Simulation summary

We ran DFT-r2SCAN on BeK2F4 [Pnma, orthorhombic] and found that its static dielectric constant is 6.7.
We ran r2SCAN+rVV10 on InK6Te4Cl [P6_3mc, hexagonal] and found that its rms displacement along one axis at 0 K (K) is 0.070 Å, its rms displacement along one axis at 0 K (In) is 0.043 Å, its rms displacement along one axis at 0 K (Te) is 0.049 Å and its rms displacement along one axis at 0 K (Cl) is 0.067 Å.